Calculated properties

Compound  Symmetry  Theory  Mean interband ε2 from 800 to 2500 nm
La₂TiRh₄As₃  P4̄m2, #115  r2SCAN  23